MACE-MPA-0 (machine-learned potential) run on intermetallic Ti4Cu5Ag7 [No. 215] finished: unit-cell volume (Z = 1) = 252.9 Å³
SevenNet-0 (machine-learned potential) run on lanthanum zirconium palladium antimonide (LaZrPd2Sb2) [No. 164] finished: unit-cell volume = 139.4 Å³, number of atoms in the cell = 6, volume per atom = 23.24 Å³
r²SCAN run on Ta4CN3 [Fmm2] finished: unit-cell volume = 349.4 Å³, number of formula units Z = 4
GGA-PBEsol run on Zr3CN2 [No. 139] finished: unit-cell volume (Z = 2) = 145.3 Å³